First-principles data

rev-vdW-DF2 gives orthorhombic CrTaTe₄ (space group Pmn2₁, #31) (remark: another spin order may be lower) a magnetic moment of 2.75 μB per formula unit. HSE06 hybrid DFT predicts that monoclinic HfSe₂I₂ (space group C2/m, #12) has a magnetic moment per formula unit of 0.00 μB. r2SCAN meta-GGA gives CeCuOS (space group P4/nmm) a total magnetic moment of 1.0 μB per formula unit. DFT (PBE) predicts that cubic La₂MnTiS₆ (space group Fm3̄m, #225) (remark: another spin order may be lower) has a net moment of 3.28 μB/formula unit. DFT (PBE) gives SrHgSn (space group P63mc) a magnetic moment of 0.00 μB per formula unit. r2SCAN meta-GGA predicts that triclinic Li₇Nb₈O₂₄ (space group P1, #1) (remark: the magnetic order is undecided) has a net magnetic moment of 1.00 μB/formula unit. r2SCAN+U+rVV10 gives CrVF7 (space group P21/c) a magnetic moment of 0.00 μB/formula unit. r2SCAN+U predicts that Mn2Si3O(PO4)6 (space group R-3) has a net moment per formula unit of 0.00 μB. r2SCAN meta-GGA gives trigonal Fe₄PtP (space group P3̄m1, #164) a net moment per formula unit of 11.29 μB. r2SCAN+rVV10 gives orthorhombic PbZrO₃ (space group Amm2, #38) a magnetic moment per formula unit of 0.00 μB. r2SCAN meta-GGA predicts that cubic Nb₆CdSi (space group F4₁32, #210) has a magnetic moment per formula unit of 0.00 μB. r2SCAN meta-GGA predicts that monoclinic HfZrCrN₃ (space group C2, #5) (remark: another spin order may be lower) has a net moment of 2.58 μB/formula unit.